DFT results

orthorhombic BaLa$_{2}$O$_{4}$ in Pnma, #62 | DFT-r2SCAN | effective mass of electrons: 0.91 mₑ
KAgO in P4/nmm | DFT-PBEsol | lowest optical phonon frequency at Γ (imaginary shown as negative): -122.6 cm-1
monoclinic K$_{2}$Mn$_{2}$O$_{3}$ in P2$_{1}$/c, #14 | DFT-r2SCAN | average on-site plus induced spin moment μ$_{s}$ per Mn: 4.85 μ_B
largely disordered AlZr on top of ZrO$_{2}$, with 7 O/nm² at the interface | r2SCAN with HSE06 band edges (remark: a learned potential made the glass; doubtful) | p-SBH: 4.322 eV
monoclinic SrCu$_{2}$Sb$_{2}$ in C2/m, #12 | DFT-r2SCAN | V$_{zz}$ at the Sr nucleus: -0.75 ×10²¹ V/m² | EFG asymmetry parameter η at the Sr site: 0.10 | absolute value of eQV_zz/h at the strontium nucleus: 5.52 MHz | highest Sr NQR frequency: 0.919 MHz | V$_{zz}$ at the Cu nucleus: -2.08 ×10²¹ V/m² | EFG asymmetry parameter η at the Cu site: 0.69
BaHfSe2S in P4/mmm | r2SCAN+rVV10 | bulk modulus B: 74 GPa
monoclinic silicon arsenide | r2SCAN+rVV10 | per-atom electron population of the occupied Si(3p) states: 2.6 | per-atom electron population of the occupied As(4s) states: 1.7 | centre of gravity of the occupied As 4s states with respect to the top of the valence band: -10.61 eV | per-atom electron population of the occupied As(4p) states: 3.5 | centre of gravity of the occupied As 4p states with respect to the top of the valence band: -3.28 eV
Cr3Ir in Pm-3n, at 5 GPa | DFT (LDA) | electronic density of states near the Fermi level (within about 0.2 eV): 1.401 states/eV per atom
orthorhombic Mn$_{2}$O$_{3}$F in Imma, #74 | r2SCAN+U shifted to the HSE06 gap | long-wavelength index of refraction: 2.62 | ε$_{inf}$: 6.88 | n at 589 nm: 3.37 | Δn (long-wavelength limit): 0.186 | optical birefringence at 589 nm: 0.581 | threshold energy for direct absorption of 1 per micrometer: 1.99 eV
hexagonal gadolinium scandate in P6$_{3}$cm, #185, temperature: 300, grain: 20 | DFT-PBEsol | relative contribution of four-phonon processes to the scattering of heat-carrying modes at 300 K, from the Boltzmann transport equation with the PBEsol functional: 4.1 % | thermal-conductivity-weighted median phonon mean free path Λ$_{50}$ at 300 K (Boltzmann transport, PBEsol): 82.5 nm
rhombohedral BiCuP$_{2}$Se$_{6}$ in R-3, #148 | r2SCAN+rVV10 | shear modulus: 14.6 GPa | elastic modulus: 37.2 GPa | Poisson's ratio (μ): 0.28 | crystal density: 5.33 g/cm^3 | bulk modulus of elasticity: 22.9 GPa | Ranganathan–Ostoja-Starzewski anisotropy index: 3.1
tetragonal Ce$_{2}$TiPdAs$_{2}$O$_{2}$ in P-4m2, #115 | DFT-r2SCAN | net spin moment: 0.00 μ_B/atom
tetragonal Sc$_{2}$PtAg in P4/mmm, #123 | DFT-r2SCAN | crystal density: 8.709 g/cm^3 | mean nearest-neighbour distance: 2.874 Å | lattice parameter along the a axis: 3.347 Å | length of lattice vector c: 6.685 Å | ⟨d$_{NN}$⟩ (Pt site, 8-fold coordination): 2.850 Å
Mg3PdAu4 in P4/mmm | DFT-r2SCAN | density of states at the Fermi energy including spin-orbit interaction: 0.30 per eV per atom
tetragonal CaMnRhP$_{2}$ in I-4m2, #119 | TM | electronic density of states near the Fermi level (within about 0.2 eV): 0.420 states/eV per atom
Ca2Pt6Ge3 in P-62m | DFT-r2SCAN | absolute value of eQV_zz/h at the germanium nucleus: 43.0 MHz | highest Ge NQR frequency: 6.88 MHz
cubic Fr$_{2}$MnBr$_{6}$ in Fm-3m, #225 | r2SCAN with spin–orbit coupling | Mn orbital magnetic moment (spin quantization axis along [1 1 −1]): 0.048 μ_B | Mn orbital magnetic moment (spin quantization axis along [1 −1 0]): 0.048 μ_B
monoclinic Sr$_{2}$FeRh$_{2}$ in C2/c, #15 | DFT-r2SCAN | V$_{zz}$ at the Rh nucleus: -10.1 ×10²¹ V/m² | EFG asymmetry parameter η at the Rh site: 0.37
Be3SO2 in Cmc21 | DFT-HSE06 | ω$_{max}$(Γ) of the simulation cell: 767.9 cm-1 | mixing energy relative to BeO and BeS in the P63mc structure: 213.0 meV per atom
tetragonal VBAsO in P4/nmm, #129 | DFT-HSE06 | theoretical band gap: 0.00 eV
amorphous SiO2, interstitial Mg | DFT-HSE06 (remark: this method missed its lab check; a learned potential made the glass; HSE06 spreads holes too much in silica) | standard deviation over sites of the vertical charge transition level above the VBM, charge +2 to +1: 0.48 eV | standard deviation over sites of the vertical charge transition level above the VBM, charge +1 to +2: 0.43 eV | standard deviation over sites of the vertical charge transition level above the VBM, charge +1 to 0: 0.17 eV | standard deviation over sites of the vertical charge transition level above the VBM, charge 0 to +1: 0.83 eV
CdSnCl6 in R-3 | DFT (LDA) (remark: doubtful) | hole eff. mass (directional harmonic avg.): 2.285 mₑ
trigonal La$_{2}$PdPt$_{3}$Ga$_{2}$ in P3m1, #156 | DFT-r2SCAN | density of states at the Fermi energy including spin-orbit interaction: 0.45 per eV per atom
monoclinic La$_{3}$Ga$_{2}$Al$_{4}$ in C2/m, #12 | DFT-r2SCAN | average QTAIM atomic volume of La: 24.9 Å3 | average QTAIM atomic volume of Ga: 32.0 Å3 | average QTAIM atomic volume of Al: 21.7 Å3
rhombohedral Mg$_{2}$GaAl$_{3}$O$_{8}$ in R3m, #160, biaxial ε$_{∥}$ = +1.2%, (10-10) plane | DFT-HSE06 | atomic volume: 9.7 Å3/atom
FrCoF4 in P-1 | r2SCAN+U | energy separation to the next valence band of the same spin: 0.02 eV
orthorhombic Ra$_{2}$NpN$_{3}$ in Cmme, #67 | r2SCAN shifted to the HSE06 gap | long-wavelength index of refraction: 2.90 | ε$_{inf}$: 8.44 | n at 589 nm: 2.84 | Δn (long-wavelength limit): 0.280 | optical birefringence at 589 nm: 1.133 | threshold energy for direct absorption of 1 per micrometer: 1.15 eV
C15b ZrCu$_{5}$ | DFT-r2SCAN | √⟨u²⟩ per Cartesian component for Zr at 298 K: 0.076 Å | √⟨u²⟩ per Cartesian component for Cu at 298 K: 0.084 Å
La4CoN in C2/m | r2SCAN+rVV10 | theoretical monolayer bandgap E$_{g}$: 0.00 eV
η-Mo$_{6}$Ni$_{6}$C | DFT-r2SCAN | Mo-4d N(E$_{F}$) per eV per Mo atom: 0.93 | Ni-3d N(E$_{F}$) per eV per Ni atom: 1.00 | C-2p N(E$_{F}$) per eV per C atom: 0.095
trigonal Hf$_{3}$Ti$_{2}$W$_{3}$C$_{4}$ in P3m1, #156, neutral antisite titanium on the hafnium sublattice (Ti$_{Hf}$) (site 3 of 3), periodic cell with 48 atoms | DFT-r2SCAN (remark: doubtful: the cells may differ in a second way, such as a distortion that only some of them made, so their differences needn't come from the stated change) | electronic density of states near the Fermi level (within about 0.4 eV): 0.671 states/eV per atom
orthorhombic Ba$_{2}$AlSbTe$_{5}$ in Pnma, #62 | r2SCAN+rVV10 | energy separation between the two highest valence bands: 0.00 eV